Calculated properties

- CaCuCl3 in C2/c: r²SCAN+rVV10 electron m* at 5° relative to the a–b plane normal 0.56 m_e, electron effective mass along b 0.63 m_e, effective mass of electrons at an angle of 5° to the crystallographic a axis 0.81 m_e
- Ruddlesden-Popper rubidium tetrachlorocadmate: r²SCAN+rVV10 electron mass m* in the basal (ab) plane 0.42 m_e, electron effective mass along [001] 0.91 m_e
- Ce2(CN2)NBr in Cmmm: r²SCAN electron effective mass along b 0.92 m_e, electron effective mass along [001] 1.2 m_e, me* along a 1.5 m_e
- CaCo3(CO3)4 in P1: r²SCAN+U effective mass of electrons at an angle of 11° to the crystallographic a axis 33 m_e
- hexagonal rubidium magnesium trifluoride: r²SCAN electron mass m* in the basal (ab) plane 0.49 m_e, electron effective mass along [001] 0.48 m_e
- Ac2GeF8 in C2: r²SCAN electron m* at 22° relative to the a–b plane normal 2.0 m_e, electron effective mass along b 2.3 m_e, electron effective mass along a direction 5° from [10−1] 3.0 m_e
- NaAgSnCl4 in Imma: r²SCAN+rVV10 electron effective mass along b 0.37 m_e, me* along a 0.99 m_e, electron effective mass along [001] 1.2 m_e
- Li4MnSbO6 in C2: r²SCAN+U effective mass of electrons at an angle of 4° to the crystallographic a axis 6.9 m_e, electron m* at 4° relative to the a–b plane normal 10 m_e, electron effective mass along b 12 m_e
- Sr4O3F2 in C2/m: r²SCAN electron effective mass along a direction 14° from [101] 0.43 m_e, conduction-band effective mass normal to that direction 0.61 m_e
- low-temperature 4H-strontium manganese trioxide: r²SCAN+U electron effective mass along [001] 2.3 m_e, me* along a 4.2 m_e, electron effective mass along b 4.3 m_e
- BaV2F6 in P-31m: r²SCAN+U electron mass m* in the basal (ab) plane 0.56 m_e, electron effective mass along [001] 0.59 m_e
- Li2W(PO4)2 in P21/c: r²SCAN+U electron effective mass at 23° from the normal to the bc plane 4.1 m_e, electron effective mass along b 4.6 m_e, electron effective mass along a direction 2° from [10−1] 48 m_e
- Na2Ni(SeO4)2 in P-1: r²SCAN+U electron effective mass along a direction 9° from [11−1] 0.61 m_e, electron effective mass along a direction 16° from [1−10] 0.72 m_e, electron effective mass along a direction 11° from [101] 0.81 m_e
- InTiSbO6 in P-31c: r²SCAN electron mass m* in the basal (ab) plane 0.59 m_e, electron effective mass along [001] 2.2 m_e
- YBiIrO6 in P-31c: r²SCAN electron mass m* in the basal (ab) plane 2.1 m_e, electron effective mass along [001] 3.2 m_e
- NiGaAlO4 in Imma: r²SCAN+U me* along a 0.32 m_e, electron effective mass along [001] 0.35 m_e, electron effective mass along b 0.39 m_e
- KPbMgCl6 in P-31c: r²SCAN+rVV10 electron mass m* in the basal (ab) plane 14 m_e
- BaLa2BeO5 in P21/c: r²SCAN electron effective mass at 12° from the normal to the bc plane 2.2 m_e, electron effective mass along b 3.7 m_e, electron effective mass along a direction 12° from [001] 4.0 m_e
- RaSr2In6O12 in P-6: r²SCAN electron mass m* in the basal (ab) plane 0.27 m_e, electron effective mass along [001] 0.23 m_e
- KBiIF3 in C2/m: r²SCAN electron effective mass along b 0.59 m_e, electron m* at 9° relative to the a–b plane normal 2.2 m_e, effective mass of electrons at an angle of 9° to the crystallographic a axis 3.2 m_e
- Tl2HfBr4Cl2 in C2/m: r²SCAN+rVV10 electron effective mass along b 0.93 m_e, electron effective mass along a direction 17° from [001] 1.3 m_e, electron effective mass at 17° from the normal to the bc plane 6.2 m_e
- SnGe4O9 in C2: r²SCAN electron effective mass along [001] 0.75 m_e, conduction-band effective mass along the bc-plane normal 2.4 m_e, electron effective mass along b 3.2 m_e
- C5H8N10 in P21: r²SCAN+rVV10 me* along a 7.0 m_e, electron effective mass along b 44 m_e
- Sr2CeS4 in Pbam: r²SCAN+rVV10 electron effective mass along [001] 23 m_e